## Cr1 P1 Se4 (C2/m, no. 12)
r2SCAN+rVV10 results
hole density-of-states effective mass: 1.5 m0
300 K effective density of valence-band states N_V: 4.7e+19 cm^-3
E(VB) − E(VB−1) in the spin channel of the valence-band maximum: 0.04 eV

## H4 Pb1 Se1 (Cmcm, no. 63)
r2SCAN+rVV10 results
hole density-of-states effective mass: 2.4 m0
300 K effective density of valence-band states N_V: 9.4e+19 cm^-3
E(VB) − E(VB−1): 0.50 eV

## Ag2 Br8 Re1 Tl1 (P2/m, no. 10)
r2SCAN+rVV10 results
hole density-of-states effective mass: 1.4 m0
300 K effective density of valence-band states N_V: 4.3e+19 cm^-3
E(VB) − E(VB−1) in the spin channel of the valence-band maximum: 0.27 eV

## cobalt hydroxide (C2/m, no. 12)
r2SCAN+U+rVV10 results
hole density-of-states effective mass: 3.4 m0
300 K effective density of valence-band states N_V: 1.6e+20 cm^-3
E(VB) − E(VB−1) in the spin channel of the valence-band maximum: 0.13 eV